ordered Ge₀.₅Si₀.₅As₀.₅P₀.₅ [#156]
functional: r²SCAN+rVV10
lattice vibrational entropy at 50 K: 5.2 J/(mol K)
lattice vibrational entropy at 100 K: 16.0 J/(mol K)
lattice vibrational entropy at 200 K: 36.8 J/(mol K)
lattice vibrational entropy at 298 K: 53.2 J/(mol K)
lattice vibrational entropy at 600 K: 85.4 J/(mol K)
lattice vibrational entropy at 1000 K: 110.4 J/(mol K)

SnSiO₃ [#148]
functional: r²SCAN+rVV10
lattice vibrational entropy at 50 K: 6.0 J/(mol K)
lattice vibrational entropy at 100 K: 19.5 J/(mol K)
lattice vibrational entropy at 200 K: 49.5 J/(mol K)
lattice vibrational entropy at 298 K: 78.0 J/(mol K)
lattice vibrational entropy at 600 K: 147.0 J/(mol K)
lattice vibrational entropy at 1000 K: 206.0 J/(mol K)

BiFe₂ScO₆ [#146]
functional: r²SCAN+U
lattice vibrational entropy at 50 K: 14 J/(mol K)
lattice vibrational entropy at 100 K: 49 J/(mol K)
lattice vibrational entropy at 200 K: 132 J/(mol K)
lattice vibrational entropy at 298 K: 204 J/(mol K)
lattice vibrational entropy at 600 K: 359 J/(mol K)
lattice vibrational entropy at 1000 K: 481 J/(mol K)

CuGa3P2Se2 [P-4m2]
functional: DFT (r2SCAN)
lattice vibrational entropy at 50 K: 26.4 J/(mol K)
lattice vibrational entropy at 100 K: 80.8 J/(mol K)
lattice vibrational entropy at 200 K: 176.8 J/(mol K)
lattice vibrational entropy at 298 K: 246.4 J/(mol K)
lattice vibrational entropy at 600 K: 378.4 J/(mol K)
lattice vibrational entropy at 1000 K: 479.2 J/(mol K)

CsTlI₄ [#14]
functional: r²SCAN+rVV10
lattice vibrational entropy at 50 K: 119.4 J/(mol K)
lattice vibrational entropy at 100 K: 207.0 J/(mol K)
lattice vibrational entropy at 200 K: 305.4 J/(mol K)
lattice vibrational entropy at 298 K: 364.2 J/(mol K)
lattice vibrational entropy at 600 K: 468.0 J/(mol K)
lattice vibrational entropy at 1000 K: 544.2 J/(mol K)

ZnVSF₅ [#2]
functional: r²SCAN+U
lattice vibrational entropy at 50 K: 25.6 J/(mol K)
lattice vibrational entropy at 100 K: 69.6 J/(mol K)
lattice vibrational entropy at 200 K: 149.6 J/(mol K)
lattice vibrational entropy at 298 K: 211.2 J/(mol K)
lattice vibrational entropy at 600 K: 337.6 J/(mol K)
lattice vibrational entropy at 1000 K: 436.8 J/(mol K)

ordered In₀.₅Ga₀.₅O [#166]
functional: DFT (r2SCAN)
lattice vibrational entropy at 50 K: 3.4 J/(mol K)
lattice vibrational entropy at 100 K: 12.0 J/(mol K)
lattice vibrational entropy at 200 K: 29.4 J/(mol K)
lattice vibrational entropy at 298 K: 44.2 J/(mol K)
lattice vibrational entropy at 600 K: 75.2 J/(mol K)
lattice vibrational entropy at 1000 K: 99.6 J/(mol K)

Ba₃Cu₂O₅ [#71]
functional: DFT (r2SCAN)
lattice vibrational entropy at 50 K: 24 J/(mol K)
lattice vibrational entropy at 100 K: 83 J/(mol K)
lattice vibrational entropy at 200 K: 194 J/(mol K)
lattice vibrational entropy at 298 K: 278 J/(mol K)
lattice vibrational entropy at 600 K: 441 J/(mol K)
lattice vibrational entropy at 1000 K: 566 J/(mol K)